Computed values

monoclinic ZrAu₃Zn₆ (space group P2₁/m)
functional: r2SCAN
theoretical band-gap energy (incl. SOC): 0.00 eV